NaGa(NH2)4 (space group P21/c) was studied in r2SCAN+rVV10, where its per-atom electron population of the occupied Ga(4s) states equals 0.8, its occupied Ga 4s band center relative to the valence band maximum equals -7.11 eV, its per-atom electron population of the occupied Ga(4p) states equals 1.0, its occupied Ga 4p band center relative to the valence band maximum equals -2.87 eV, its per-atom electron population of the occupied N(2p) states equals 4.4 and its occupied N 2p band center relative to the valence band maximum equals -3.03 eV.
Within r²SCAN, La2InSi2 (space group P4/mbm) is found to have a per-atom electron population of the occupied In(5p) states of 1.8, a barycentre of the filled part of the In 5p band referenced to the Fermi energy of -2.42 eV, a per-atom electron population of the occupied Si(3p) states of 2.8 and a barycentre of the filled part of the Si 3p band referenced to the Fermi energy of -2.47 eV.
Within r²SCAN, Cu6In (space group R-3) is found to have a per-atom electron population of the occupied Cu(3d) states of 9.8, a barycentre of the filled part of the Cu 3d band referenced to the Fermi energy of -2.99 eV, a per-atom electron population of the occupied In(5s) states of 1.1, a barycentre of the filled part of the In 5s band referenced to the Fermi energy of -6.83 eV, a per-atom electron population of the occupied In(5p) states of 2.8 and a barycentre of the filled part of the In 5p band referenced to the Fermi energy of -4.22 eV.
Ca2MnCu3Ge4 (space group P-4m2) was studied in r²SCAN, where its per-atom electron population of the occupied Ge(4p) states equals 3.5 and its barycentre of the filled part of the Ge 4p band referenced to the Fermi energy equals -2.90 eV.
Nb2V2W3 (space group C2/m) was studied in r²SCAN, where its per-atom electron population of the occupied Nb(4d) states equals 4.3, its barycentre of the filled part of the Nb 4d band referenced to the Fermi energy equals -2.13 eV, its per-atom electron population of the occupied V(3d) states equals 3.9, its barycentre of the filled part of the V 3d band referenced to the Fermi energy equals -1.39 eV, its per-atom electron population of the occupied W(5d) states equals 5.0 and its barycentre of the filled part of the W 5d band referenced to the Fermi energy equals -2.29 eV.
Zr4NiN2 (space group Cmcm) was studied in r²SCAN, where its per-atom electron population of the occupied Zr(4d) states equals 2.8, its barycentre of the filled part of the Zr 4d band referenced to the Fermi energy equals -2.52 eV, its per-atom electron population of the occupied Ni(3d) states equals 8.8, its barycentre of the filled part of the Ni 3d band referenced to the Fermi energy equals -2.40 eV, its per-atom electron population of the occupied N(2p) states equals 4.1 and its barycentre of the filled part of the N 2p band referenced to the Fermi energy equals -4.83 eV.
KNaZrCl6 (space group P-31c) was studied in r2SCAN+rVV10, where its per-atom electron population of the occupied K(3p) states equals 6.0, its occupied K 3p band center relative to the valence band maximum equals -10.84 eV, its per-atom electron population of the occupied Zr(4d) states equals 2.3, its per-atom electron population of the occupied Cl(3p) states equals 5.5 and its occupied Cl 3p band center relative to the valence band maximum equals -1.09 eV.
Within r2SCAN+rVV10, C17H14Cl2N2O2 (space group P-1) is found to have a per-atom electron population of the occupied C(2p) states of 2.7, an occupied C 2p band center relative to the valence band maximum of -5.71 eV, a per-atom electron population of the occupied H(1s) states of 0.6, an occupied H 1s band center relative to the valence band maximum of -6.40 eV, a per-atom electron population of the occupied O(2p) states of 4.6 and an occupied O 2p band center relative to the valence band maximum of -3.95 eV.
RhSeF (space group P3m1) was studied in r2SCAN+rVV10, where its per-atom electron population of the occupied Rh(4d) states equals 7.8, its occupied Rh 4d band center relative to the valence band maximum equals -2.19 eV, its per-atom electron population of the occupied Se(4p) states equals 3.9, its occupied Se 4p band center relative to the valence band maximum equals -3.77 eV, its per-atom electron population of the occupied F(2p) states equals 5.6 and its occupied F 2p band center relative to the valence band maximum equals -4.85 eV.
Ir2HfGa (space group I4/mmm) was studied in r²SCAN, where its per-atom electron population of the occupied Ga(4p) states equals 2.3 and its barycentre of the filled part of the Ga 4p band referenced to the Fermi energy equals -4.30 eV.
Within r2SCAN+rVV10, C9H4FeN2O4 (space group P2_1/c) is found to have a per-atom electron population of the occupied N(2p) states of 3.2, an occupied N 2p band center relative to the valence band maximum of -6.61 eV, a per-atom electron population of the occupied H(1s) states of 0.5 and an occupied H 1s band center relative to the valence band maximum of -8.14 eV.
MnCoAl12 (space group Amm2) was studied in r²SCAN, where its per-atom electron population of the occupied Mn(3d) states equals 6.2, its barycentre of the filled part of the Mn 3d band referenced to the Fermi energy equals -1.93 eV, its per-atom electron population of the occupied Co(3d) states equals 8.1, its barycentre of the filled part of the Co 3d band referenced to the Fermi energy equals -2.36 eV, its per-atom electron population of the occupied Al(3p) states equals 2.1 and its barycentre of the filled part of the Al 3p band referenced to the Fermi energy equals -4.51 eV.
Within r²SCAN, AcTiAsO2 (space group Cmcm) is found to have a per-atom electron population of the occupied As(4s) states of 1.6, a barycentre of the filled part of the As 4s band referenced to the Fermi energy of -10.45 eV, a per-atom electron population of the occupied As(4p) states of 3.7, a barycentre of the filled part of the As 4p band referenced to the Fermi energy of -2.25 eV, a per-atom electron population of the occupied O(2p) states of 4.7 and a barycentre of the filled part of the O 2p band referenced to the Fermi energy of -3.93 eV.
Ti5Pd6Sn (space group Immm) was studied in r²SCAN, where its per-atom electron population of the occupied Ti(3d) states equals 2.8, its barycentre of the filled part of the Ti 3d band referenced to the Fermi energy equals -1.91 eV, its per-atom electron population of the occupied Pd(4d) states equals 9.2, its barycentre of the filled part of the Pd 4d band referenced to the Fermi energy equals -3.84 eV, its per-atom electron population of the occupied Sn(5s) states equals 1.4 and its barycentre of the filled part of the Sn 5s band referenced to the Fermi energy equals -8.15 eV.
La2Pd4Ga3Sn (space group P-4m2) was studied in r²SCAN, where its per-atom electron population of the occupied Sn(5p) states equals 2.6 and its barycentre of the filled part of the Sn 5p band referenced to the Fermi energy equals -3.00 eV.
Within r2SCAN+rVV10, PdPtCl6 (space group C2/m) is found to have a per-atom electron population of the occupied Pd(4d) states of 8.7, an occupied Pd 4d band center relative to the valence band maximum of -2.55 eV, a per-atom electron population of the occupied Pt(5d) states of 8.1, an occupied Pt 5d band center relative to the valence band maximum of -4.29 eV, a per-atom electron population of the occupied Cl(3p) states of 5.3 and an occupied Cl 3p band center relative to the valence band maximum of -3.25 eV.